With r2SCAN+rVV10, we obtain for FeP<sub>2</sub>(010) (Pnnm) grown on ZnSiO<sub>3</sub>(110) (C2/c) a W<sub>sep</sub> of 1.05 J/m2, a minimum interfacial distance of 1.61 angstrom and an interface dipole (ID) of -0.36 eV.
Calculations on Pnma HfSi(210) on Fd-3m YRh2(100) with r2SCAN+rVV10 yield a W<sub>sep</sub> of 3.68 J/m2, a minimum interfacial distance of 2.36 angstrom and a contact potential difference Φ(film) − Φ(substrate) of -0.10 eV.
Calculations on P4/nmm SnO(001) on R-3m CaGa2As2(10-14) with r2SCAN+rVV10 yield a W<sub>sep</sub> of 0.51 J/m2, a minimum interfacial distance of 2.87 angstrom and an interface dipole (ID) of 0.13 eV.
With r2SCAN+rVV10, we obtain for NbPd<sub>3</sub>(001) (I4/mmm) grown on AlAs(110) (F-43m) (remark: this method failed a lab check: work of separation) a W<sub>sep</sub> of 2.57 J/m2.
Calculations on ZrC(100) (Fm-3m) grown on CaP(10-10) (P-62m) with r2SCAN+rVV10 (remark: this method failed a lab check: work of separation) yield a W<sub>sep</sub> of 1.27 J/m2.
Calculations on Im-3m Ta(110) on P6/mmm YSi2(10-11), fit 3 with r2SCAN+rVV10 yield a W<sub>sep</sub> of 3.72 J/m2, a minimum interfacial distance of 2.51 angstrom and a contact potential difference Φ(film) − Φ(substrate) of 0.852 eV.
With r2SCAN+rVV10, we obtain for Cu(110) (Fm-3m) grown on IrF<sub>3</sub>(10-14) (R-3c), coincidence cell 2 (remark: this method failed a lab check: work of separation) a W<sub>sep</sub> of 2.43 J/m2.
With r2SCAN+rVV10, we obtain for Pnma YScO3(110) on P63/mmc MoS2(0001) a W<sub>sep</sub> of 0.40 J/m2, a minimum interfacial distance of 2.99 angstrom and an interface dipole (ID) of -0.37 eV.